Simulation summary

Formula & Space group & Method & Result \\
\hline
PdAg$_{7}$ & #225 & r2SCAN & Pd 4d partial density of states at the Fermi level per eV per Pd atom 0.15; Ag 4d partial density of states at the Fermi level per eV per Ag atom 0.031 \\
VMo & #65 & r2SCAN & V 3d partial density of states at the Fermi level per eV per V atom 0.99; Mo 4d partial density of states at the Fermi level per eV per Mo atom 0.39 \\